Calculations on In7AlAs8 [No. 216] with HSE06+D3 yield a unit cell volume (64 atoms) of 1702 Å³. Calculations on Pa2H2SeS2 [No. 166] with r²SCAN+rVV10 yield a cell volume (hexagonal axes) of 399.4 Å³ and a number of atoms in the cell of 21. With SevenNet-l3i5 (machine-learned potential), we obtain for NaAu3HfTe4 [No. 215] a cell volume V (Z = 1) of 293.6 Å³. With DFT-r2SCAN, we obtain for Ti6Cd2P [No. 189] a unit cell volume (9 atoms) of 156.3 Å³. With DFT-r2SCAN, we obtain for CsLiFeCrV2O9 [No. 11] a cell volume V of 449.1 Å³, a number of atoms in the cell of 30 and a volume per atom of 14.97 Å³. Calculations on CaSn4 [No. 166] with DFT-r2SCAN yield a unit cell volume (hexagonal axes, Z = 3) of 488.2 Å³. Calculations on MnRhSi [No. 62] with DFT-PBEsol yield a cell volume V of 158.5 Å³ and a number of formula units Z of 4. With DFT-r2SCAN, we obtain for ScGeNbO6 [No. 60] a unit cell volume of 388.4 Å³ and a number of formula units Z of 4. Calculations on NaBa6In2O6 [No. 139] with DFT-r2SCAN yield a volume of the conventional unit cell (Z = 2) of 679.8 Å³. Calculations on RbHTeO3 [No. 7] with DFT-r2SCAN yield a unit-cell volume of 226.9 Å³ and a number of formula units Z of 2. With DFT-r2SCAN, we obtain for Y8C2BiPb3 [No. 38] a cell volume of 744.6 Å³ and a number of formula units Z of 2. Calculations on TiMoRh3Co3 [P-4m2] with BLYP yield a unit cell volume (Z = 1) of 108.6 Å³.